According to PBE+U, Cr2ZrO5 [Cmcm] (remark: another spin order may be lower) has a magnetic moment of 6.0 μB/formula unit.

At the r²SCAN+rVV10 level, cubic AlZr3N4 [Pm-3m, no. 221] shows a magnetic moment of 0.00 μB per formula unit.

At the r2SCAN level, Ba3Cd9In2 [Immm] shows a total spin moment of 0.00 μB per formula unit.

According to r2SCAN, rhombohedral Ni3Ir2 [R-3m, no. 166] has a net moment per formula unit of 3.59 μB.

According to r²SCAN+D4, PH3S [P-1] has a total magnetic moment of 0.00 μB/formula unit.

At the r2SCAN level, hexagonal PdPt9 [P-6m2, no. 187] (remark: the magnetic order is undecided) shows a net magnetic moment of 1.93 μB/formula unit.

At the r2SCAN level, orthorhombic Ba3Co2O7 [Ccce, no. 68] (remark: the magnetic order is undecided) shows a total magnetic moment per formula unit of 6.0 μB.

According to PBEsol, rhombohedral Mn2SnTiO6 [R3, no. 146] has a net moment of 0.00 μB per formula unit.

According to PBE, VIr3 [I4/mmm] has a magnetic moment of 0.00 μB per formula unit.

According to r²SCAN+U+rVV10, monoclinic HgVBr2 [P2/c, no. 13] has a net magnetic moment of 0.00 μB/formula unit.

According to r2SCAN, RbK2NpO4 [P4/mmm] (remark: the magnetic order is undecided) has a magnetic moment per formula unit of 0.00 μB.

At the r2SCAN level, triclinic MgHF3·H2O [P1, no. 1] shows a net magnetic moment of 0.00 μB per formula unit.